Simulation summary

According to r²SCAN with HSE06 band edges, F substituting for O (F_{O}) in Lu2CaO4 (Pnma) (4c site (0.49, 0.25, 0.29), most favorable growth conditions for this defect) (remark: further charges may be stable) has a formation energy ΔEf with the Fermi level at the center of the bandgap of -1.12 eV.
At the r²SCAN with HSE06 band edges level, a vacancy on the Mg sublattice (V_{Mg}) in GaMg2SbN4 (Pmn21) (reservoirs: phases into which the host would decompose) (remark: further charges may be stable) shows a formation energy ΔEf with the Fermi level at the center of the bandgap of 5.53 eV.
At the r²SCAN+rVV10 with HSE06 band edges level, F on Te's site in ZnIn2Te3Se (P1) (site 1a at 0.64 0.14 0.26, in the growth that favours it most) shows a formation energy ΔEf with the Fermi level at the center of the bandgap of 1.39 eV.
At the r²SCAN with HSE06 band edges level, substitutional Ag (Ag_{Si}) in Si (under the most favorable growth conditions for the defect) shows a formation energy ΔEf with the Fermi level at the center of the bandgap of 2.73 eV.
At the r²SCAN with HSE06 band edges level, Tb substituting for Ba (Tb_{Ba}) in norsethite BaMgC2O6 (R-3c) (under the most favorable growth conditions for the defect) (remark: further charges may be stable) shows a formation energy ΔEf with the Fermi level at the center of the bandgap of 1.76 eV.
At the r²SCAN+rVV10 with HSE06 band edges level, a Pb self-interstitial (Pb_{i}) in galena (PbS) (under the most favorable growth conditions for the defect) (remark: further charges may be stable) shows a formation energy ΔEf with the Fermi level at the center of the bandgap of 2.20 eV.
At the r²SCAN with HSE06 band edges level, Mg substituting for Y (Mg_{Y}) in Cu3Y3Sb4 (I-43d) (under the most favorable growth conditions for the defect) shows a formation energy ΔEf with the Fermi level at the center of the bandgap of 0.64 eV.
According to r²SCAN with HSE06 band edges, O on P's site in CdP4 (P21/c) (site 4e at 0.26 0.21 0.75, in the growth that favours it most) has a formation energy ΔEf with the Fermi level at the center of the bandgap of 1.40 eV.
At the r²SCAN+rVV10 with HSE06 band edges level, antisite Se on the Hg sublattice (Se_{Hg}) in ordered Mg0.25Hg0.75Se (P-43m) (under the most favorable growth conditions for the defect) shows a formation energy ΔEf with the Fermi level at the center of the bandgap of 1.48 eV.
According to r²SCAN with HSE06 band edges, Cl substituting for O (Cl_{O}) in K2PbS2O8 (R-3m) (6c site (0, 0, 0.33), most favorable growth conditions for this defect) has a formation energy ΔEf with the Fermi level at the center of the bandgap of 2.04 eV.
At the r²SCAN with HSE06 band edges level, interstitial H in La2MoO6 (I41/acd) (in the growth that favours it most) shows a formation energy ΔEf with the Fermi level at the center of the bandgap of 0.50 eV.
At the r²SCAN with HSE06 band edges level, a Pd self-interstitial (Pd_{i}) in Pd3Nb2Se8 (Pbam) (under the most favorable growth conditions for the defect) (remark: further charges may be stable) shows a formation energy ΔEf with the Fermi level at the center of the bandgap of 0.52 eV.
According to r²SCAN with HSE06 band edges, Sr substituting for Ag (Sr_{Ag}) in MgAg2SiSe3S (Cm) (under the most favorable growth conditions for the defect) has a formation energy ΔEf with the Fermi level at the center of the bandgap of 1.52 eV.
At the r²SCAN+rVV10 with HSE06 band edges level, a vacancy on the S sublattice (V_{S}) in Bi3AcS6 (P21/m) (2e site, x = 0.1, y = 0.25, z = 0.93, in the growth limit that most favours the defect) (remark: further charges may be stable) shows a formation energy ΔEf with the Fermi level at the center of the bandgap of 1.02 eV.
At the r²SCAN+rVV10 with HSE06 band edges level, N substituting for O (N_{O}) in Li2HPO3·H2O (P21/c) (4e site (0.26, 0.14, 0.25), in equilibrium with the decomposition products of the host) shows a formation energy ΔEf with the Fermi level at the center of the bandgap of 1.52 eV.
At the r²SCAN with HSE06 band edges level, antisite Mg on the Bi sublattice (Mg_{Bi}) in VMgBiO5 (P21/c) (under the most favorable growth conditions for the defect) shows a formation energy ΔEf with the Fermi level at the center of the bandgap of 1.18 eV.